{"formula": "C26H36MnN2O14", "sg": "P-1, No. 2", "xc": "r²SCAN+rVV10", "magnetic moment per formula unit [μB]": 5.00}
{"formula": "ScNHI", "sg": "Cmcm", "xc": "r²SCAN+rVV10", "net moment [μB per formula unit]": 0.00}
{"formula": "NbAu3", "sg": "Cmcm, No. 63", "xc": "r²SCAN", "net magnetic moment [μB/formula unit]": 0.00}
{"formula": "YInSb2O8", "sg": "P2", "xc": "r²SCAN", "total spin moment per formula unit [μB]": 0.00}
{"formula": "Sc4CN3", "sg": "Pm-3m, No. 221", "xc": "r²SCAN", "magnetic moment [μB/formula unit]": 0.00}
{"formula": "rhombohedral BiFeO3", "sg": "R3c", "xc": "MS2", "net moment [μB per formula unit]": 0.00}
{"formula": "CeCuGe", "sg": "P63/mmc, No. 194", "xc": "HSE06", "total spin moment [μB per formula unit]": 1.03}
{"formula": "Ca2ScS4", "sg": "Cmmm", "xc": "r²SCAN", "remark": "the magnetic order is undecided", "net moment [μB per formula unit]": 0.53}
{"formula": "CsCuCdS2", "sg": "P3m1, No. 156", "xc": "r²SCAN+rVV10", "total magnetic moment [μB/formula unit]": 0.00}
{"formula": "Hf2CoIr2NiAl2", "sg": "P-4m2, No. 115", "xc": "LDA", "remark": "other calculations of this phase find no net moment", "magnetic moment [μB per formula unit]": 0.82}
{"formula": "PtFe2", "sg": "P-3m1, No. 164", "xc": "LDA", "remark": "another spin order may be lower", "total magnetic moment [μB/formula unit]": 5.64}
{"formula": "Hg2CrO4", "sg": "I4/mmm", "xc": "PBE", "remark": "another spin order may be lower", "net moment [μB per formula unit]": 1.01}
{"formula": "Mn2FeNiBe4", "sg": "P4/mmm, No. 123", "xc": "r²SCAN", "total spin moment [μB/formula unit]": 7.7}
{"formula": "D022 VNi3", "xc": "r²SCAN", "total spin moment per formula unit [μB]": 0.00}
{"formula": "HfZr3O6", "sg": "Cmm2, No. 35", "xc": "r²SCAN", "magnetic moment [μB/formula unit]": 0.00}
{"formula": "Pa2Ir2Sn", "sg": "P4/mbm, No. 127", "xc": "r²SCAN", "total magnetic moment [μB/formula unit]": 0.00}
{"formula": "MnPd", "sg": "P63/mmc", "xc": "PBEsol", "remark": "not the ground state", "magnetic moment per formula unit [μB]": 4.25}
{"formula": "KScBr4", "sg": "P2/c, No. 13", "xc": "HSE06", "magnetic moment per formula unit [μB]": 0.00}
{"formula": "CuZnGaSe2S", "sg": "C222, No. 21", "xc": "HSE06", "magnetic moment [μB per formula unit]": 0.00}
{"formula": "La4PtO8", "sg": "Cmmm, No. 65", "xc": "r²SCAN+U+rVV10", "magnetic moment per formula unit [μB]": 0.00}
{"formula": "CuTiS2", "sg": "R3m, No. 160", "xc": "r²SCAN+rVV10", "remark": "the magnetic order is undecided", "magnetic moment per formula unit [μB]": 0.3}
{"formula": "SrMoFeP2", "sg": "I-4m2", "xc": "TPSS", "remark": "another spin order may be lower", "total spin moment [μB per formula unit]": 2.38}
{"formula": "Tb2Os2Ge2B", "sg": "C2/m, No. 12", "xc": "PBEsol", "remark": "4f moments left out", "net moment [μB per formula unit]": 0.00}
{"formula": "GdFe8AsP4", "sg": "Pmmn", "xc": "PBE+U", "remark": "another spin order may be lower", "total spin moment per formula unit [μB]": 3.30}
{"formula": "ZnScInSe4", "sg": "C2/c", "xc": "r²SCAN+rVV10", "total spin moment [μB/formula unit]": 0.00}
{"formula": "AgCaO2", "sg": "C2/m, No. 12", "xc": "r²SCAN", "net moment [μB/formula unit]": 0.00}
{"formula": "ScVO4", "sg": "P-1, No. 2", "xc": "r²SCAN", "total magnetic moment [μB per formula unit]": 0.00}
{"formula": "Mg3S8", "sg": "R-3", "xc": "r²SCAN+rVV10", "net magnetic moment [μB/formula unit]": 0.00}
{"formula": "CsHgScSeS2", "sg": "Cmcm, No. 63", "xc": "HSEsol", "magnetic moment [μB/formula unit]": 0.00}
{"formula": "Fe4Ir", "sg": "I4/m, No. 87", "xc": "MS2", "net moment [μB/formula unit]": 10.39}
{"formula": "Lu3ScSb2", "sg": "P-4m2, No. 115", "xc": "PBEsol", "net magnetic moment [μB per formula unit]": 0.00}
{"formula": "ScCrAs2", "sg": "R-3m, No. 166", "xc": "LDA+SOC", "total spin moment [μB per formula unit]": 2.63}